[r2SCAN] Pt12PdV3 (P4/mmm): magnetization M = 0.0 μB per atom
[an optimally tuned hybrid with spin-orbit coupling] WTeO6 (Imma): calculated bandgap = 4.5 eV